Q: What does r2SCAN, harmonic give for Zr3Ni3Sb4 (space group I-43d)?
A: The antimony mean force constant ⟨F⟩ calculated with r2SCAN is 164 N/m.